Calculated properties

According to DFT-r2SCAN, Gd(TeO₃)Br (Pnma) has an average spin moment m_s per Gd site including the moments it induces of 7 μB. At the DFT-r2SCAN level, Zr₂CrCo₃ (R-3m) shows an average spin moment m_s per Cr site including the moments it induces of 1.93 μB and an average spin moment m_s per Co site including the moments it induces of 1.02 μB. According to DFT-r2SCAN, ordered Sr₀.₅Ca₀.₅MnO₃ (Pmc2₁) has an average spin moment m_s per Mn site including the moments it induces of 2.9 μB. According to DFT-r2SCAN, La2FeC4 (Ibam) (remark: With all its spins parallel, the crystal lies 82 meV per spin above this order in r2SCAN, which is far less than in the model. So its spins don't follow the model, and none of these values can be relied on) has an average spin moment m_s per Fe site including the moments it induces of 1.51 μB.